First-principles data

Calculations on anatase TiO2 with PBEsol+U yield a unit-cell volume (Z = 4) of 139.5 Å³.
Calculations on Zn2TaN3 (Cmc21) with r2SCAN yield a unit-cell volume (Z = 4) of 302.0 Å³.
With Stillinger-Weber (force field), we obtain for Cd2ZnSTe2 (P3m1, no. 156) a unit cell volume of 170.7 Å³ and a number of atoms in the cell of 6.
With r²SCAN+D3, we obtain for Ca(OH)2·H2O (Pmm2, no. 25) a unit cell volume (8 atoms) of 66.88 Å³ and a volume per atom of 8.360 Å³.
With r2SCAN, we obtain for Cu4TiTe4 (R3m, no. 160) a conventional cell volume (hexagonal axes) of 634.8 Å³ and a number of atoms in the cell of 27.
With PET-OMAD-S (machine-learned potential), we obtain for Cu2HgPbS4 (I-42m, no. 121) a cell volume (Z = 2) of 345.5 Å³.
Calculations on Ca2YbRuO6 (P2_1/c, no. 14) with r2SCAN yield a conventional cell volume of 249.4 Å³ and a number of formula units Z of 2.
Calculations on scheelite LuNbO4 with r2SCAN yield a cell volume (Z = 4) of 285.1 Å³.
With PBEsol, we obtain for K2PdS2 (Cmc2_1, no. 36) a unit cell volume (20 atoms) of 486.5 Å³.
Calculations on InGaAlN3 (Cm, no. 8) with PBEsol yield a unit-cell volume (24 atoms) of 299.6 Å³ and a volume per atom of 12.48 Å³.
With PBE+D3(BJ), we obtain for Cd2HgZn5S8 (Pm, no. 6) a conventional cell volume of 341.7 Å³ and a number of atoms in the cell of 16.
With r2SCAN, we obtain for NbNiSi (Imma) a volume of the unit cell of 155.9 Å³ and a number of atoms in the cell of 12.
With PET-OMat-S (machine-learned potential), we obtain for MgCd2ZnTe4 (I-4, no. 82) a conventional cell volume of 545.1 Å³ and a number of atoms in the cell of 16.
With r2SCAN, we obtain for InNiF3 (Pm-3m, no. 221) a cell volume (5 atoms) of 67.53 Å³.
Calculations on SnF2 (P41212) with r²SCAN+rVV10 yield a unit cell volume of 208.4 Å³, a number of atoms in the cell of 12 and a volume per atom of 17.37 Å³.
Calculations on Ca2(BO3)Cl (P2_1/c, no. 14) with r2SCAN yield a unit cell volume (28 atoms) of 416.6 Å³.